## SC16 aluminium arsenide
PBE+D3(BJ) results
cell volume (Z = 8): 334.1 Å³

## Pb6SSe4Te (space group P3m1, trigonal)
HSE results
cell volume: 356.6 Å³
number of formula units Z: 1

## Ta2CrRh9 (space group P-3m1, trigonal)
BEEF-vdW results
cell volume (12 atoms): 175.5 Å³

## Ba3MnAsF5 (space group P63mc, hexagonal)
r2SCAN+U results
cell volume (20 atoms): 432.4 Å³

## Cd5Zn3Te8 (space group Cm)
GGA-PBE results
cell volume (32 atoms): 1075 Å³

## Mg5PbSSe5 (space group R3)
PET-OMAD-S (machine-learned potential) results
cell volume (hexagonal axes): 974.6 Å³
number of formula units Z: 3

## Ca2NbIrO6 (space group Fm-3m, cubic)
r²SCAN results
cell volume (Z = 4): 494.9 Å³
volume per atom: 12.37 Å³

## Ti3NiSi4 (space group Pm, monoclinic)
GGA-PBE results
cell volume (Z = 1): 114.2 Å³

## Cs2KRbSe6 (space group Cm, monoclinic)
GGA-PBEsol results
cell volume: 667.4 Å³
number of formula units Z: 2

## Cd2Zn3S2Se3 (space group R3m)
r²SCAN results
cell volume (hexagonal axes): 712.2 Å³
number of atoms in the cell: 30

## Ca3ZrPd4 (space group P4/mmm)
r²SCAN results
cell volume: 167.9 Å³
number of formula units Z: 1
volume per atom: 20.99 Å³

## SrMgC4 (space group C2/m)
r²SCAN results
cell volume: 371.8 Å³
number of formula units Z: 4
volume per atom: 15.49 Å³

## RbInP (space group C2/m, monoclinic)
LDA results
cell volume: 325.2 Å³
number of atoms in the cell: 12

## GeSF2 (space group Cmc21, orthorhombic)
r2SCAN+D4 results
cell volume: 320.6 Å³
number of atoms in the cell: 16
volume per atom: 20.04 Å³

## HfZr2SnTe8 (space group P2/m, monoclinic)
r2SCAN+rVV10 results
cell volume: 380.7 Å³
number of atoms in the cell: 12

## MgZn5O6 (space group P-3m1, trigonal)
AM05+U results
cell volume (12 atoms): 110.2 Å³